Compound & Symmetry & Functional & Remark & Result \\
\hline
TbCo2B2 & I4/mmm & HISS & not the ground state & magnetic moment 6.04 μB/formula unit \\
antiperovskite Gd3AlC & - & revPBE & other calculations of this phase find no net moment & magnetic moment 21.37 μB/formula unit \\
monoclinic TaVO4 & No. 12 & r2SCAN+U & - & magnetic moment 0.00 μB per formula unit \\
Mg26NiSe27 & Fm-3m & B3LYP & the magnetic order is undecided & net magnetic moment per formula unit 2.00 μB \\
tetragonal BaLaThSc2SiSbS & No. 129 & r2SCAN & the magnetic order is undecided & magnetic moment per formula unit 2.20 μB \\
ZnAl2Se4 & I-42m & r2SCAN & - & total spin moment per formula unit 0.00 μB \\
orthorhombic W3Be2B2 & No. 71 & r2SCAN & - & total spin moment 0.00 μB per formula unit \\
orthorhombic ScCuAu & No. 63 & BEEF-vdW & - & total spin moment 0.00 μB/formula unit \\
tetragonal ErIrPtSi2 & No. 129 & PBE & 4f moments left out & net magnetic moment per formula unit 0.00 μB \\
monoclinic LiZr2Sn3SbO13 & No. 4 & HSE06 & - & net magnetic moment 0.00 μB/formula unit \\
tetragonal ErIrSi3 & No. 107 & PBEsol & other calculations of this phase find no net moment & total magnetic moment 2.50 μB/formula unit \\
monoclinic HfMn3Fe3Ge6 & No. 3 & r2SCAN & another spin order may be lower & total spin moment 13.12 μB per formula unit \\
orthorhombic ScFeB4 & No. 55 & r2SCAN & - & net moment 0.00 μB/formula unit \\
orthorhombic TbCrB4 & No. 65 & PBE & 4f moments left out & net moment 0.00 μB per formula unit \\
CoPt3 & Pmmm & HSE06 & - & total spin moment 3.12 μB per formula unit \\
trigonal ScZrN2 & No. 164 & r2SCAN & - & net magnetic moment per formula unit 0.00 μB \\
cubic Fe7Ga & No. 225 & PBEsol+SOC & - & total spin moment per formula unit 16.99 μB \\
Hf3Ti2N6 & C2/m & r2SCAN & - & magnetic moment 0.00 μB per formula unit \\
LiAl3 & P4/mmm & r2SCAN & - & magnetic moment 0.00 μB/formula unit \\
PaUTi & C2/m & r2SCAN & - & magnetic moment per formula unit 0.00 μB \\
Ti7Mn4Co4Ga & P-43m & r2SCAN & - & net moment 0.00 μB/formula unit \\
orthorhombic NaCaScBr6 & No. 43 & r2SCAN+rVV10 & - & net magnetic moment 0.00 μB/formula unit \\
tetragonal Li4TcO5 & No. 87 & HSE06 & - & magnetic moment per formula unit 0.2 μB \\
La2YCo & Pnma & r2SCAN & - & net moment 0.00 μB/formula unit \\